Calculated properties

alpha-NbO2 (I4_1/a, No. 88) by HSE06 -> volume of the unit cell (96 atoms) 1116 Å³
NdFeSi3 (Fmm2, No. 42) by PET-OMat-S (machine-learned potential) -> conventional cell volume 332.6 Å³, number of formula units Z 4
ScRu6P4 (P-6m2, No. 187) by MS-B86bl -> cell volume 149.5 Å³, number of formula units Z 1
CaAu2Si2 (I4/mmm, No. 139) by SevenNet-l3i5 (machine-learned potential) -> unit cell volume 193.1 Å³, number of atoms in the cell 10